DFT results

- Ac1 K1 Te4 (No. 125): r2SCAN+rVV10 mean net atomic charge of K from Bader analysis 0.80 e, mean net atomic charge of Ac from Bader analysis 1.87 e, mean net atomic charge of Te from Bader analysis -0.67 e
- Hf1 Na2 Te3 (No. 12): r2SCAN+rVV10 mean net atomic charge of Na from Bader analysis 0.85 e, mean net atomic charge of Hf from Bader analysis 1.91 e, mean net atomic charge of Te from Bader analysis -1.20 e
- LaIrSn (Pnma): DFT-r2SCAN mean net atomic charge of La from Bader analysis 1.45 e, mean net atomic charge of Ir from Bader analysis -1.61 e, mean net atomic charge of Sn from Bader analysis 0.15 e
- Ba4AgSb3O12 (Im-3m): DFT-r2SCAN mean net atomic charge of Ag from Bader analysis 0.82 e, mean net atomic charge of Ba from Bader analysis 1.61 e, mean net atomic charge of Sb from Bader analysis 2.94 e, mean net atomic charge of O from Bader analysis -1.34 e
- O6 Pb2 Sb1 Y1 (No. 15): DFT-r2SCAN mean net atomic charge of Pb from Bader analysis 1.37 e, mean net atomic charge of Y from Bader analysis 2.25 e, mean net atomic charge of Sb from Bader analysis 3.06 e, mean net atomic charge of O from Bader analysis -1.34 e
- BaNiIr2 (R-3m): DFT-r2SCAN mean net atomic charge of Ba from Bader analysis 1.31 e, mean net atomic charge of Ni from Bader analysis 0.00 e, mean net atomic charge of Ir from Bader analysis -0.66 e
- Ag1 La2 Ru1 (No. 38): DFT-r2SCAN mean net atomic charge of La from Bader analysis 1.17 e, mean net atomic charge of Ru from Bader analysis -1.26 e, mean net atomic charge of Ag from Bader analysis -1.09 e
- Ho2 Zn17 (No. 166): DFT-r2SCAN mean net atomic charge of Ho from Bader analysis 1.53 e, mean net atomic charge of Zn from Bader analysis -0.18 e
- Ba1 Ir1 Zn3 (No. 74): DFT-r2SCAN mean net atomic charge of Ba from Bader analysis 1.31 e, mean net atomic charge of Ir from Bader analysis -1.40 e, mean net atomic charge of Zn from Bader analysis 0.03 e
- Cu1 Ni6 Pt5 (No. 71): DFT-r2SCAN mean net atomic charge of Ni from Bader analysis 0.36 e, mean net atomic charge of Pt from Bader analysis -0.48 e, mean net atomic charge of Cu from Bader analysis 0.22 e
- dinickel germanide (No. 194): DFT-r2SCAN mean net atomic charge of Ni from Bader analysis -0.08 e, mean net atomic charge of Ge from Bader analysis 0.16 e
- MoO2(TeO3) (Cc): DFT-r2SCAN mean net atomic charge of Mo from Bader analysis 2.85 e, mean net atomic charge of Te from Bader analysis 2.51 e, mean net atomic charge of O from Bader analysis -1.07 e